First-principles data

VNiCo4S8 in R3m, rhombohedral, biaxially strained by +3% in the (0001) plane by PBEsol → net spin moment 0.1 μB/atom
CsMnBr3 in P63/mmc, +2% biaxial strain in the (0001) plane, other dimensions held by HISS (remark: not the ground state) → net spin moment 1.0 μB/atom